formula & symmetry & theory & largest principal value of the long-wavelength refractive index n$_{∞}$ & WDD single-effective-oscillator energy E$_{o}$ [eV] \\
\hline
zinc-blende aluminum phosphide & F$\bar{4}$3m & r2SCAN with the gap of HSE06, with independent particles & 2.69 & 5.9 \\